First-principles data

[PBE+D3(BJ)] AuCl (I41/amd): cell volume V = 395.5 Å³, number of formula units Z = 8
[rVV10] NbW2Se4Te2 (P3m1): unit-cell volume = 215.8 Å³, number of formula units Z = 1
[r2SCAN+U] Ba16LaSc7Mo8O48 (I4/mmm): conventional cell volume (Z = 2) = 2251 Å³, volume per atom = 14.07 Å³
[r²SCAN] Ti2NbZnN (P4/mmm): unit-cell volume (Z = 1) = 70.45 Å³
[r2SCAN+SOC] LaRh2P2 (P4/nmm): unit-cell volume = 169.6 Å³, number of atoms in the cell = 10
[r²SCAN] BaMg4Ag2Zn (R-3m): unit-cell volume (hexagonal axes) = 588.0 Å³, number of atoms in the cell = 24, volume per atom = 24.50 Å³
[LDA] ordered Ge2.5Sn0.5N4 (I-4): unit cell volume = 326.0 Å³, number of atoms in the cell = 28
[PET-OMAD-S (machine-learned potential)] Pd4Te5Se3 (P3m1): cell volume = 263.6 Å³, number of formula units Z = 1
[r2SCAN+rVV10] AgZn3ScSe5 (P3m1): volume of the conventional unit cell (10 atoms) = 228.7 Å³, volume per atom = 22.87 Å³
[GGA-PBEsol] hcp Hf: cell volume V (2 atoms) = 43.09 Å³
[optPBE-vdW] MgNbIrZn (F-43m): unit cell volume = 256.3 Å³, number of formula units Z = 4, volume per atom = 16.02 Å³
[GGA-PBEsol] Co4FePtNi12 (P-1): unit cell volume = 193.4 Å³, number of atoms in the cell = 18
[GGA-PBEsol] DyPt2In (P63/mmc): volume of the unit cell = 157.2 Å³, number of atoms in the cell = 8
[BLYP] alpha-CaSiN2: unit cell volume (64 atoms) = 809.6 Å³
[LDA] BaInGeH (P3m1): unit cell volume = 88.46 Å³, number of atoms in the cell = 4, volume per atom = 22.12 Å³
[LDA] CaFe2As2 (P-3m1) (remark: not the ground state; doubtful): cell volume = 86.96 Å³, number of formula units Z = 1, volume per atom = 17.39 Å³
[GGA-PBEsol] Na2Te (Fm-3m): cell volume V (Z = 4) = 381.8 Å³
[r²SCAN] AuI (F-43m): volume of the conventional unit cell (Z = 4) = 269.8 Å³
[MS0] CdZn3Te3Se (Pmm2): volume of the conventional unit cell = 227.1 Å³, number of atoms in the cell = 8
[r²SCAN] SrSc2TiO6 (R32): cell volume (hexagonal axes) = 380.5 Å³, number of atoms in the cell = 30
[r2SCAN+rVV10] Cu2In2SeS3 (C2): cell volume V = 347.2 Å³, number of formula units Z = 2, volume per atom = 21.70 Å³
[SCAN] TaNb2W3 (P4/mmm): conventional cell volume = 99.42 Å³, number of atoms in the cell = 6
[r2SCAN+rVV10] RuHg7As8P8 (P1): cell volume (24 atoms) = 564.0 Å³
[r²SCAN] Ca4Bi2O9 (P-3c1): conventional cell volume = 433.5 Å³, number of atoms in the cell = 30
[GGA-PBEsol] Hf4C3N (Pm-3m): cell volume V (8 atoms) = 95.90 Å³, volume per atom = 11.99 Å³
[SevenNet-0+D3(BJ) (machine-learned potential)] Ga5Al3Se6S2 (P3m1): cell volume V = 384.7 Å³, number of formula units Z = 1
[HSE] PtCrO4 (Cmmm): unit-cell volume (Z = 2) = 119.9 Å³
[r²SCAN] Cd4Zn4Se7Te (P3m1): unit cell volume = 423.4 Å³, number of formula units Z = 1
[r2SCAN-L] Rh5Pt (P-62m): unit cell volume (6 atoms) = 86.24 Å³
[MACE-MPA-0 (machine-learned potential)] TiNbMo2 (Fm-3m): cell volume V (Z = 4) = 264.9 Å³
[GGA-PBEsol] Ga (Pnnm): unit-cell volume (6 atoms) = 113.9 Å³
[HISS] Li2HfZnIn2 (I4mm): cell volume = 434.2 Å³, number of atoms in the cell = 24, volume per atom = 18.09 Å³